DFT results

| compound | space group | system | functional | remark | result |
|---|---|---|---|---|---|
| cubic intermetallic YHfPd6 | Fm-3m, #225 | spin-orbit: if heavy | the bands' velocities (r2SCAN, with PBEsol's spin-orbit correction) | - | plasma energy in r2SCAN 4.02 eV |
| RbNaOsO4 | I-4 | - | DFT (r2SCAN) | - | energy above hull 95 meV/atom; cohesive energy 4.50 eV/atom; density 4.10 g/cm³; formation energy with spin-orbit coupling -1.457 eV/atom |
| cubic zinc cobalt selenide (ZnCo2Se4) | Fd-3m, #227 | - | HSE06 + spin-orbit coupling | - | undoped conductivity over relaxation time (600 K) 0.0021 ×10¹⁸ per Ω m s; undoped conductivity over relaxation time (900 K) 0.071 ×10¹⁸ per Ω m s |
| CsLi2CeBr6 | R-3 | - | r2SCAN+U | - | field gradient Vzz (Cs) -7.05 ×10²¹ V/m²; field gradient's asymmetry (Cs) 0.00; quadrupole coupling size (Cs) 0.585 MHz; highest NQR line (Cs) 0.125 MHz; field gradient Vzz (Li) 0.00 ×10²¹ V/m²; field gradient Vzz (Br) 3.16 ×10²¹ V/m² |
| InGeF7 | P21 | - | DFT (r2SCAN) | - | elastic constant (C44) 48.6 GPa; elastic constant (C55) 15.7 GPa; elastic constant (C66) 87.7 GPa; elastic constant (C15) 4.9 GPa; elastic constant (C25) 4.2 GPa; elastic constant (C35) 16.6 GPa |
| orthorhombic strontium gallium sulfide (SrGa2S4) | Cccm, #66 | (010) surface plane, terminated by a half layer of Sr over S, from the bulk band edges | DFT (r2SCAN) | - | surface electron affinity 1.46 eV |
| C6H7Br4NTi | P21/c | - | r2SCAN+rVV10 | - | field gradient Vzz (N) -4.69 ×10²¹ V/m²; field gradient's asymmetry (N) 0.18; quadrupole coupling size (N) 2.32 MHz; highest NQR line (N) 1.84 MHz; field gradient Vzz (Ti) 4.68 ×10²¹ V/m²; field gradient's asymmetry (Ti) 0.32 |
| rock-salt CaPo | - | - | G0W0 with the Wannier-Mott model (from r2SCAN) | estimated for the indirect exciton, with the direct one at 3.04 eV, and with the binding by the Wannier-Mott model | calculated optical gap by G0W0 and the Bethe-Salpeter equation 2.89 eV |
| LiErO2 | P21/c | - | DFT (r2SCAN) | - | highest phonon frequency 707 cm-1; highest longitudinal phonon frequency at gamma 707 cm-1; mean phonon frequency 333 cm-1; Debye temperature of the mean phonon frequency 639 K; widest phonon gap 0 cm-1; zero point energy 62.0 meV/atom |
| hexagonal lanthanum rhodium germanide (La2RhGe3) | P6/mmm, #191 | - | DFT (r2SCAN) | - | formation energy -0.97 eV per atom |
| L10 FeNi | - | - | DFT (r2SCAN) | - | rms displacement at 298 K (Fe, c) 0.071 Å; rms displacement at 298 K (Fe, perpendicular to c) 0.077 Å; rms displacement at 298 K (Ni, c) 0.076 Å; rms displacement at 298 K (Ni, perpendicular to c) 0.070 Å |
| Zn2(PO4)(OH) | Pnnm | - | DFT (r2SCAN) | - | hole mass (along b) 1.8 m_e; hole mass (along c) 2.1 m_e; hole mass (along a) 5.6 m_e |
| monoclinic InSbTe3 | P21/m, #11 | - | r2SCAN+rVV10 | - | colour CIELAB (L*) 77; colour CIELAB (a*) 0.00; colour CIELAB (b*) -6; colour CIELAB (C*) 6 |
| monoclinic titanium sulfide (TiS3) | P21/m, #11 | (10-1) surface plane, terminated by a half layer of S over Ti, a half layer of S and S | r2SCAN+rVV10 | - | tensile surface stress averaged over directions 0.2 N/m |
| C24H24FeN6O2Se2 | P-1 | - | r2SCAN+rVV10 | - | site moments (Fe) 3.43 μB |
| Sc3Au4Zn2In2 | P-3m1 | - | DFT (r2SCAN) | - | absorption of a small sphere in water (400 to 700 nm) 18 μm²/μm³; absorption of a small sphere in water (700 to 1350 nm) 4.9 μm²/μm³ |